Computed values

| Crystal | Symmetry | Case | Functional | Result |
|---|---|---|---|---|
| HfCuZn | Immm | - | r2SCAN | mean Bader effective charge QB of Hf 1.37 e; mean Bader effective charge QB of Cu -0.79 e; mean Bader effective charge QB of Zn -0.58 e |
| sarcopside-type Ni₃(PO₄)₂ | - | absolute temperature 600 K | r2SCAN+U | lattice thermal conductivity κL of an individual 100 nm crystallite along the a axis 2.8 W/(m K); phonon thermal conductivity in the b direction inside one 100 nm grain 3.9 W/(m K); κL along c in a single 100 nm grain 3.1 W/(m K) |
| Sr₃Ga₂O₆ | R3̄ | - | r2SCAN+rVV10 | G 41 GPa; Young's modulus of elasticity 107 GPa |
| CaTa4O11 | P6322 | - | HSEsol | high-frequency dielectric constant 4.40 |
| Mn₃TeO₈ | P1 | - | r2SCAN+U | distance to the convex hull 29 meV/atom; volumetric mass density 5.63 g/cc; E_form (SOC) -1.672 eV/atom |
| ZrMo₂O₈ | P3̄1c | - | r2SCAN+SOC | spin splitting of the valence band 0.00 meV; spin-splitting parameter α of the valence band 0.00 eV Å; spin splitting ΔCB 0.00 meV; CB spin-splitting coefficient α 0.00 eV Å |
| K3Tl3OsO8 | C2/m | - | r2SCAN shifted to the HSE06 gap | static index of refraction (electronic only) 2.90; high-frequency dielectric constant 8.41; long-wavelength birefringence 1.541; Δn(589 nm) 0.904; direct absorption onset at α = 1 μm⁻¹ 1.28 eV; calculated absorption onset energy minus bandgap 0.09 eV |
| aluminogermanate sodalite Na₄Al₃Ge₃O₁₂I | - | absolute temperature 300 K | r2SCAN | frequency at which the normalised accumulated lattice thermal conductivity reaches 50% 35 cm^-1; frequency at which the normalised accumulated lattice thermal conductivity reaches 90% 117 cm^-1 |